rhombohedral zirconium gallium carbide (Zr5Ga2C3) (space group R-3m) was studied in r²SCAN, where its reflectance at 450 nm equals 45 %, its reflectance at 550 nm equals 47 %, its reflectance at 633 nm equals 50 % and its reflectance at 650 nm equals 50 %. Within r²SCAN, orthorhombic intermetallic MgHfTa (space group Cmme) is found to have a reflectance at 450 nm of 56 %, a reflectance at 550 nm of 61 %, a reflectance at 633 nm of 62 % and a reflectance at 650 nm of 62 %. hexagonal intermetallic MnPtGa (space group P-62m) was studied in r²SCAN, where its reflectance at 450 nm equals 48 %, its reflectance at 550 nm equals 50 %, its reflectance at 633 nm equals 47 % and its reflectance at 650 nm equals 48 %. Within r²SCAN, hexagonal intermetallic CrCo7 (space group P-6m2) is found to have a reflectance at 450 nm of 69 %, a reflectance at 550 nm of 69 %, a reflectance at 633 nm of 68 % and a reflectance at 650 nm of 67 %.